According to r2SCAN, the W-Cu-Pt compound WCu<sub>2</sub>Pt (P4/mmm, tetragonal) has a cell volume per atom of 13.8 Å^3/atom.
According to r²SCAN+U, YFe<sub>2</sub>AsF<sub>4</sub> (C2, monoclinic) has a cell volume per atom of 17.5 Å^3/atom.